Formula & Space group & Method & Remark & Effective mass of electrons [mₑ] \\
\hline
BiSb3P4Te4 & P1 & vdW-DF-cx & doubtful: the gap is so narrow that the bands may be inverted & 0.43 \\
LiMnGeO4 & Imma, no. 74 & r²SCAN+U & - & 2.30 \\